ScSb3Se4S2 (space group Pm, no. 6) was studied in r2SCAN+D3(BJ), where its unit cell volume (10 atoms) equals 257.6 Å³.

Ag3AsS4 (space group Pmn21, no. 31) was studied in r2SCAN meta-GGA, where its unit cell volume (16 atoms) equals 361.3 Å³.

Within r2SCAN meta-GGA, SrNiIn3 (space group Pnma, no. 62) is found to have a unit cell volume (20 atoms) of 471.0 Å³.

marcasite-type FeSe2 was studied in AM05, where its unit cell volume equals 94.92 Å³, its number of atoms in the cell equals 6 and its volume per atom equals 15.82 Å³.

Within r2SCAN meta-GGA, AlSiSe (space group R-3m, no. 166) is found to have a unit cell volume (hexagonal axes, 18 atoms) of 434.3 Å³ and a volume per atom of 24.13 Å³.

wurtzite GaAs (space group P63mc, no. 186) was studied in GFN1-xTB (tight binding), where its unit cell volume equals 96.27 Å³, its number of atoms in the cell equals 4 and its volume per atom equals 24.07 Å³.

Ca3Mg2Ag (space group P4/mmm, no. 123) was studied in DFT (PBEsol), where its unit cell volume (Z = 1) equals 168.0 Å³ and its volume per atom equals 28.00 Å³.

CdMg3Te4 (space group Pmm2, no. 25) was studied in DFT (PBEsol), where its unit cell volume equals 269.0 Å³ and its number of formula units Z equals 1.

RhAl2 (space group Cmcm, no. 63) was studied in PET-OMat-S (machine-learned potential), where its unit cell volume (12 atoms) equals 171.7 Å³.

PbGeO2S2 (space group Cmmm, no. 65) was studied in MACE-MPA-0 (machine-learned potential), where its unit cell volume equals 210.2 Å³, its number of formula units Z equals 2 and its volume per atom equals 17.51 Å³.

Ni6CuAgAl4 (space group I4/mmm, no. 139) was studied in HSE06 hybrid DFT, where its unit cell volume equals 288.9 Å³ and its number of formula units Z equals 2.

Within PET-OMat-S (machine-learned potential), SrPdAl3 (space group I4mm, no. 107) is found to have a unit cell volume of 211.9 Å³ and a number of formula units Z of 2.

Within SCAN, MgAl2ZrO6 (space group P4/mmm, no. 123) is found to have a unit cell volume (Z = 1) of 94.36 Å³ and a volume per atom of 9.436 Å³.

Pb4SnSeTe4 (space group R-3m, no. 166) was studied in r2SCAN meta-GGA, where its unit cell volume (hexagonal axes) equals 996.8 Å³ and its number of formula units Z equals 3.

EuCu2GeS4 (space group P3121, no. 152) was studied in PBE+U, where its unit cell volume (Z = 3) equals 506.4 Å³.

CuSi2 (space group Cmcm) was studied in r2SCAN meta-GGA, where its unit cell volume (Z = 12) equals 567.0 Å³.

Within r2SCAN meta-GGA, Ta2NbC2 (space group C2/c, no. 15) is found to have a unit cell volume of 259.2 Å³, a number of atoms in the cell of 20 and a volume per atom of 12.96 Å³.

Within PET-OMat-S (machine-learned potential), Nb4Cr (space group I4/m) is found to have a unit cell volume (Z = 2) of 170.0 Å³ and a volume per atom of 17.00 Å³.

Ag4Te3SeS2 (space group Cm) was studied in PET-OMat-S (machine-learned potential), where its unit cell volume equals 538.4 Å³, its number of atoms in the cell equals 20 and its volume per atom equals 26.92 Å³.

SnPb4S2Te3 (space group I4mm, no. 107) was studied in PET-OMAD-S (machine-learned potential), where its unit cell volume (20 atoms) equals 600.7 Å³.

Ta4InC2P (space group P-6m2, no. 187) was studied in optB88-vdW, where its unit cell volume equals 118.3 Å³ and its number of formula units Z equals 1.

KMnO3 (space group P4mm, no. 99) was studied in r2SCAN+U, where its unit cell volume equals 67.35 Å³ and its number of formula units Z equals 1.

Within HISS, Mg2SnSiAs4 (space group I-4) is found to have a unit cell volume of 402.4 Å³ and a number of atoms in the cell of 16.

Within r2SCAN meta-GGA, TaAlN2 (space group P3m1, no. 156) is found to have a unit cell volume of 47.28 Å³, a number of formula units Z of 1 and a volume per atom of 11.82 Å³.

Within r2SCAN meta-GGA, BaCuSn (space group C2/m, no. 12) is found to have a unit cell volume (12 atoms) of 358.8 Å³.

Sc5N4 (space group R-3m, no. 166) was studied in DFT (PBEsol), where its unit cell volume (hexagonal axes) equals 341.3 Å³, its number of formula units Z equals 3 and its volume per atom equals 12.64 Å³.

Au3Mg4 (space group I4/mmm, no. 139) was studied in DFT (PBEsol), where its unit cell volume equals 255.3 Å³, its number of atoms in the cell equals 14 and its volume per atom equals 18.24 Å³.

CsSrLaF6 (space group I4mm, no. 107) was studied in PBE0, where its unit cell volume (Z = 2) equals 343.1 Å³.

Within optB86b-vdW, Ga8P8PoSe31 (space group P1, no. 1) is found to have a unit cell volume (48 atoms) of 1336 Å³.

AuAlBr4 (space group Cmmm, no. 65) was studied in PBE+D3(BJ), where its unit cell volume (12 atoms) equals 329.3 Å³.

Within BEEF-vdW, KAuTe (space group Pmma, no. 51) is found to have a unit cell volume (Z = 2) of 235.0 Å³.

Ta2NbN3 (space group P-6m2, no. 187) was studied in PET-MAD-S 1.6 (machine-learned potential), where its unit cell volume (6 atoms) equals 64.70 Å³.